DFT (r2SCAN) gives Pt$_{7}$InGe$_{2}$ (I4/mmm, No. 139) a resistivity × MFP, worst axis of 19.6 ×10⁻¹⁶ Ω m².
r2SCAN+U gives U3O8 (Ama2) a Bader partial charge averaged over U sites of 2.99 e and a Bader partial charge averaged over O sites of -1.12 e.
HSE06 + SOC predicts that negative charge carriers (e⁻) in caesium trifluoromethoxide (P2$_{1}$/c, No. 14) has a thermoelectric power (TEP) at 600 K with doping of 1e+18 per cubic centimetre of -504 μV K⁻¹, a thermoelectric power (TEP) at 600 K with doping of 1e+19 per cubic centimetre of -308 μV K⁻¹ and a thermoelectric power (TEP) at 600 K with doping of 1e+20 per cubic centimetre of -132 μV K⁻¹.
r2SCAN + SOC gives holes in Pb(SeO3)2 (P21/c) a peak relaxation-time-normalized power factor at 300 K of 6.9 ×10¹⁰ W/(m K² s), a peak relaxation-time-normalized power factor at 600 K of 14 ×10¹⁰ W/(m K² s) and a peak relaxation-time-normalized power factor at 900 K of 18 ×10¹⁰ W/(m K² s).
r2SCAN+rVV10 gives ML antimonene on a 1T-TaS$_{2}$ electrode an unrelaxed work of separation W$_{sep}$ of 0.280 J/m², an out-of-plane spacing between the 2D layer and the electrode of 3.309 Å, a contact work function of 5.195 eV and a shift of the vacuum level caused by the 2D overlayer of -0.442 eV.
DFT (r2SCAN) gives CaCuSi$_{3}$ (I4mm, No. 107) (in the CaPtSi$_{3}$ lattice) a phonon-induced electrical resistivity parallel to the basal plane at 300 K of 12.93 micro-ohm cm, a phonon resistivity ρ$_{ph}$ parallel to c at T = 300 K of 54.11 micro-ohm cm, an EPC constant λ of 0.469 and an electron MFP at 300 K of 11.16 nm.
r2SCAN+rVV10 and r2SCAN gives In$_{7}$AlAs$_{8}$ (F-43m, No. 216) (remark: signs depend on the cell's orientation) a piezoelectric charge coefficient d14 of 1.6 pC/N.
hybrid DFT (HSE06) predicts that glassy germanium-silicon-arsenic-tellurium (11 at.% Ge, 7 at.% Si, 16 at.% As and 66 at.% Te) (remark: a learned potential made the glass) has a calculated band gap E$_{g}$ excluding band-tail states of 1.473 eV.
PBEsol+DMFT gives a (0001)-oriented film of cobalt sesquiselenide (thickness of about 10 Å, with substitution of the outermost Co by Mn) a maximum PM-phase persistent d-shell moment of 3.075 Bohr magnetons and a max. d-shell μ$_{inst}$ of 3.334 Bohr magnetons.
HSE06@PBE gives InGaPAs (Cm, No. 8) (uniaxial strain ε = +2% along [001]) a calculated band-gap energy of 0.64 eV.
DFT (r2SCAN) predicts that MgGa$_{4}$ (Imma, No. 74) has a resistivity × MFP, worst axis of 8.38 ×10⁻¹⁶ Ω m².
r2SCAN+rVV10 gives MnSc$_{2}$HfSe$_{6}$ (P-1, No. 2) a formation enthalpy of -1.62 eV atom⁻¹.
hybrid DFT (HSE06) gives Ba$_{3}$V$_{2}$O$_{7}$ (I4/mmm, No. 139) a highest V on-site moment magnitude within atom-centered spheres of 0.77 Bohr magnetons.
r2SCAN+U+rVV10 predicts that Ag$_{3}$MnCl$_{7}$ (Cm, No. 8) has a Fermi-level DOS projected onto Ag 4d orbitals (per eV per Ag atom) of 0.57, a Fermi-level DOS projected onto Mn 3d orbitals (per eV per Mn atom) of 0.16 and a Fermi-level DOS projected onto Cl 3p orbitals (per eV per Cl atom) of 0.40.
r2SCAN+rVV10 predicts that UCCl (C2/m, No. 12) has a size of the spin moment per uranium atom with spin-orbit interaction included of 1.61 Bohr magnetons.
a dielectric-dependent hybrid + SOC predicts that BiInO3/LaLuO3 on LaLuO3(001) (remark: this method failed a lab check: barrier for electrons) has a band offset CBM(second layer) − CBM(first layer) of 2.783 eV.